Calculated properties

Q: What does r²SCAN give for Ga6PtRuBa2 (R-3m)?
A: The energy above the convex hull is 44 meV/atom, the cohesive energy per atom is 3.89 eV atom⁻¹, the total DOS at the Fermi energy is 0.37 per eV per atom, the γ_band is 8.7 mJ/(mol K²), the ρ_calc is 7.37 g/cc and the formation energy with SOC is -0.575 eV atom⁻¹.

Task: estimate the r²SCAN result for Cu2MgLaGe2 (P-3m1).
Answer: energy above the convex hull 12 meV/atom, cohesive energy per atom 4.06 eV atom⁻¹, total DOS at the Fermi energy 0.37 per eV per atom, γ_band 5.28 mJ/(mol K²) and ρ_calc 6.53 g/cc

Q: What does r²SCAN give for Y3EuSe4 (Pmmm)?
A: The energy above the convex hull is 12 meV/atom, the cohesive energy per atom is 5.17 eV atom⁻¹, the total DOS at the Fermi energy is 0.44 per eV per atom, the γ_band is 8.32 mJ/(mol K²) and the ρ_calc is 6.15 g/cc.

Q: What does r²SCAN give for Y2TiIr4Ga3 (P-4m2)?
A: The energy above the convex hull is 73 meV/atom, the cohesive energy per atom is 5.84 eV atom⁻¹, the total DOS at the Fermi energy is 0.49 per eV per atom, the γ_band is 11.7 mJ/(mol K²), the ρ_calc is 11.03 g/cc and the formation energy with SOC is -0.833 eV atom⁻¹.

Q: What does r²SCAN give for Zn2AcCa (Fm-3m)?
A: The energy above the convex hull is 0.0 meV/atom, the cohesive energy per atom is 2.42 eV atom⁻¹, the total DOS at the Fermi energy is 0.63 per eV per atom, the γ_band is 5.96 mJ/(mol K²), the ρ_calc is 6.03 g/cc and the formation energy with SOC is -0.282 eV atom⁻¹.

Q: What does r²SCAN+rVV10 give for MnSrC (P4/nmm)?
A: The energy above the convex hull is 47 meV/atom, the cohesive energy per atom is 4.44 eV atom⁻¹, the total DOS at the Fermi energy is 0.24 per eV per atom, the γ_band is 1.68 mJ/(mol K²) and the ρ_calc is 4.70 g/cc.

Q: What does r²SCAN give for AgNi8La3 (R3m)?
A: The energy above the convex hull is 40 meV/atom, the cohesive energy per atom is 4.55 eV atom⁻¹, the total DOS at the Fermi energy is 0.55 per eV per atom, the γ_band is 15.6 mJ/(mol K²) and the ρ_calc is 8.91 g/cc.

Q: What does r²SCAN+rVV10 give for CaInSb (I4/mmm)?
A: The energy above the convex hull is 112 meV/atom, the cohesive energy per atom is 3.23 eV atom⁻¹, the total DOS at the Fermi energy is 0.63 per eV per atom, the γ_band is 4.44 mJ/(mol K²), the ρ_calc is 5.40 g/cc and the formation energy with SOC is -0.680 eV atom⁻¹.

Q: What does r²SCAN give for CoSc2Si2 (C2/m)?
A: The energy above the convex hull is 2 meV/atom, the cohesive energy per atom is 5.24 eV atom⁻¹, the total DOS at the Fermi energy is 0.45 per eV per atom, the γ_band is 5.30 mJ/(mol K²) and the ρ_calc is 4.24 g/cc.

Q: What does r²SCAN give for Ga4Pt2YGd (Amm2)?
A: The energy above the convex hull is 1 meV/atom, the cohesive energy per atom is 4.85 eV atom⁻¹, the total DOS at the Fermi energy is 0.35 per eV per atom, the γ_band is 6.56 mJ/(mol K²), the ρ_calc is 10.29 g/cc and the formation energy with SOC is -0.987 eV atom⁻¹.

Task: estimate the r²SCAN result for CsCl-type TlLa.
Answer: energy above the convex hull 0.0 meV/atom, cohesive energy per atom 3.54 eV atom⁻¹, total DOS at the Fermi energy 0.72 per eV per atom, γ_band 3.40 mJ/(mol K²), ρ_calc 9.06 g/cc and formation energy with SOC -0.594 eV atom⁻¹

Q: What does r²SCAN give for Zr2MoGa (P4/mmm)?
A: The energy above the convex hull is 93 meV/atom, the cohesive energy per atom is 5.31 eV atom⁻¹, the total DOS at the Fermi energy is 0.52 per eV per atom, the γ_band is 4.96 mJ/(mol K²) and the ρ_calc is 7.77 g/cc.

Task: estimate the r²SCAN result for fcc iron (Fe) (Fm-3m).
Answer: energy above the convex hull 102 meV/atom, cohesive energy per atom 4.56 eV atom⁻¹, total DOS at the Fermi energy 0.76 per eV per atom, γ_band 1.80 mJ/(mol K²) and ρ_calc 7.64 g/cc
Experimentally, it has a cohesive energy of 95.2 kcal/mol (γ, standard sublimation enthalpy) and a density of 7.65 g/cm³ (γ, fcc, high-temperature phase). Experimentally, Fe (α, Im-3m) has a Sommerfeld coefficient of 4.9 mJ/(mol K²).

Task: estimate the r²SCAN result for SnNi5Sc6 (Cmmm).
Answer: energy above the convex hull 79 meV/atom, cohesive energy per atom 4.68 eV atom⁻¹, total DOS at the Fermi energy 0.69 per eV per atom, γ_band 19.6 mJ/(mol K²), ρ_calc 5.63 g/cc and formation energy with SOC -0.454 eV atom⁻¹

Q: What does r²SCAN give for ScPd6Zn5 (Cmmm)?
A: The energy above the convex hull is 6 meV/atom, the cohesive energy per atom is 3.66 eV atom⁻¹, the total DOS at the Fermi energy is 0.28 per eV per atom, the γ_band is 8.0 mJ/(mol K²) and the ρ_calc is 9.65 g/cc.

Task: estimate the r²SCAN result for NiSc2As2 (P63mc).
Answer: energy above the convex hull 10 meV/atom, cohesive energy per atom 4.97 eV atom⁻¹, total DOS at the Fermi energy 0.11 per eV per atom, γ_band 1.30 mJ/(mol K²) and ρ_calc 5.66 g/cc

Q: What does r²SCAN give for MgScYLa (F-43m)?
A: The energy above the convex hull is 86 meV/atom, the cohesive energy per atom is 3.42 eV atom⁻¹, the total DOS at the Fermi energy is 1.27 per eV per atom, the γ_band is 11.96 mJ/(mol K²) and the ρ_calc is 4.16 g/cc.

Q: What does r²SCAN+rVV10 give for PtCoSb6 (C2/m)?
A: The energy above the convex hull is 51 meV/atom, the cohesive energy per atom is 3.71 eV atom⁻¹, the total DOS at the Fermi energy is 0.41 per eV per atom, the γ_band is 7.76 mJ/(mol K²), the ρ_calc is 8.26 g/cc and the formation energy with SOC is -0.215 eV atom⁻¹.

Q: What does r²SCAN+rVV10 give for Y2AsI2 (P-3m1)?
A: The energy above the convex hull is 0.0 meV/atom, the cohesive energy per atom is 4.66 eV atom⁻¹, the total DOS at the Fermi energy is 0.29 per eV per atom, the γ_band is 3.40 mJ/(mol K²), the ρ_calc is 5.33 g/cc and the formation energy with SOC is -1.715 eV atom⁻¹.

Q: What does r²SCAN give for Ti5Te (P-62m)?
A: The energy above the convex hull is 151 meV/atom, the cohesive energy per atom is 4.43 eV atom⁻¹, the total DOS at the Fermi energy is 1.03 per eV per atom, the γ_band is 14.58 mJ/(mol K²), the ρ_calc is 5.77 g/cc and the formation energy with SOC is -0.140 eV atom⁻¹.

Q: What does r²SCAN+rVV10 give for Cm2TeI2 (R-3m)?
A: The energy above the convex hull is 23 meV/atom, the cohesive energy per atom is 4.16 eV atom⁻¹, the total DOS at the Fermi energy is 0.38 per eV per atom, the γ_band is 1.07 ×10⁻⁴ k_B/K per atom, the ρ_calc is 8.27 g/cc and the M_tot is 0.00 μB per formula unit.

Q: What does r²SCAN give for Al4AgSr2Si3 (P-4m2)?
A: The energy above the convex hull is 101 meV/atom, the cohesive energy per atom is 3.75 eV atom⁻¹, the total DOS at the Fermi energy is 0.31 per eV per atom, the γ_band is 7.4 mJ/(mol K²) and the ρ_calc is 3.80 g/cc.

Task: estimate the r²SCAN result for Ba2NiRhGa6 (R-3m).
Answer: energy above the convex hull 50 meV/atom, cohesive energy per atom 3.65 eV atom⁻¹, total DOS at the Fermi energy 0.37 per eV per atom, γ_band 8.7 mJ/(mol K²) and ρ_calc 6.62 g/cc

Task: estimate the r²SCAN+rVV10 result for GaMgAg2Te4 (I-4).
Answer: energy above the convex hull 78 meV/atom, cohesive energy per atom 3.00 eV atom⁻¹, total DOS at the Fermi energy 0.70 per eV per atom, γ_band 13.20 mJ/(mol K²), ρ_calc 5.47 g/cc and formation energy with SOC -0.351 eV atom⁻¹